Crystal & Symmetry & System & Functional & Remark & Result \\
\hline
Ruddlesden-Popper Al$_{2}$La$_{2}$O$_{7}$Sr & - & lanthanum-site magnesium (MgLa) & r2SCAN with HSE06 band edges & further charges may be stable & ZPL energy for electron capture by the 0 charge state 3.60 eV; E$_{rel}$ (e⁻ capture at q = 0) 1.06 eV; mean phonon energy of the q → q − 1 electron-capture transition with q = 0 44 meV; lower bound on the electron–phonon coupling strength (Huang–Rhys S) for electron capture at defect charge 0 24.3; classical barrier for electron capture by multiphonon emission at a center of charge 0 1.52 eV; peak emission energy E$_{em}$ for electron capture at charge 0 (if radiative) 2.54 eV \\
F$_{7}$HfPu & P2$_{1}$ & - & HSE06 & - & calculated band gap 3.68 eV \\
C10H12N2O2 & P21 & - & r2SCAN+rVV10 & - & DOS effective mass m$_{d}$* of the conduction band 9.1 m0; N$_{c}$ at room temperature 6.9e+20 cm^-3; energy of the next conduction band above the lowest one 0.00 eV; hole mass 3.3 m0; DOS effective mass m*$_{DOS}$ (holes) 2.9 m0; VB effective density of states at room temperature 1.2e+20 cm^-3 \\
Nb$_{6}$Ta$_{5}$W & Immm & - & r²SCAN & - & spectral width of the indefinite-permittivity range 0.00 eV; mean imaginary part of the interband dielectric function from 800 to 2500 nm 15 \\
CsSrSb & P4/nmm & - & PBEsol & - & mean atomic volume 46.3 Å³/atom \\
Au$_{3}$Pt$_{5}$ & Pmmm & - & r²SCAN & - & reflectance (λ = 450 nm) 60 %; reflectance (λ = 550 nm) 68 %; reflectance (λ = 633 nm) 72 %; reflectance (λ = 650 nm) 72 % \\
Hf$_{3}$Pd$_{5}$ & P4/mmm & - & r²SCAN & - & mean atomic volume 17.2 Å³/atom \\
NiV$_{5}$ & Cmmm & - & PBEsol & - & D(E) averaged from about 0.2 eV below to about 0.2 eV above E$_{F}$ 1.135 states/eV per atom; G$_{VRH}$ 62.68 GPa; aggregate Young's modulus Y (VRH) 170.7 GPa; Poisson's ratio (Voigt–Reuss–Hill average) 0.362; polycrystalline longitudinal elastic wave velocity v$_{l}$ 6.443 km/s; isotropic aggregate V$_{S}$ 2.998 km/s \\
ordered MgS$_{0.5}$Te$_{0.5}$ & I-42d & - & PBEsol+D3 & - & bulk modulus B$_{0}$ 47 GPa \\
BiS$_{2}$Sc & C2/c & -2.4% strain applied along the [010] axis & MACE-MPA-0 (machine-learned potential) & - & mean atomic volume 24.9 Å³/atom \\
O$_{4}$ThTi & I4$_{1}$/amd & - & HSE06 & - & calculated minimum direct band gap 5.80 eV; calculated E$_{gap}$ with SO coupling 5.46 eV; crystal density 6.44 g cm⁻³; formation energy ΔE$_{cp}$ relative to the most competing phases 19 meV per atom \\
Ca$_{2}$LaNbO$_{6}$ & Pc & vacant calcium site (VCa), under growth conditions most conducive to the defect, on the 2a site at (0.23, 0.25, 0.75) & r2SCAN with HSE06 band edges & further charges may be stable & formation energy with the Fermi level at midgap 0.77 eV \\
C12H20CoN2O12 & P-1 & - & r2SCAN+U+rVV10 & - & G 7.5 GPa; Young's modulus 20.4 GPa; Poisson ratio 0.36; crystal density 1.82 g cm⁻³; bulk modulus under hydrostatic loading 19.0 GPa; elastic anisotropy (universal index) 6.2 \\
B$_{2}$C$_{2}$Mg & I4/mcm & - & r²SCAN & - & calculated lowest direct bandgap 1.696 eV \\
Ca3(BO3)P & P63/mmc & at 300 K & r²SCAN & - & lattice heat conductivity 3.4 W m-1 K-1; phonon thermal conductivity of the isotopically pure crystal 3.4 W m-1 K-1; lattice thermal conductivity at a grain size of 100 nm 2.7 W m-1 K-1; phonon thermal diffusivity 1.8 mm²/s; volumetric heat capacity at constant volume 1.91 MJ/(m³ K); heat-capacity-weighted phonon–phonon linewidth in per cent of frequency 2.5 \\
Au$_{2}$SnTi & P4/mmm & - & r²SCAN & - & mean atomic volume 18.4 Å³/atom \\